* Na2PtHg (F-43m): DFT (r2SCAN) volume of the unit cell 312.8 Å³, number of formula units Z 4, volume per atom 19.55 Å³
* ScHfIrPt (F-43m, No. 216): DFT (r2SCAN) cell volume V (Z = 4) 280.6 Å³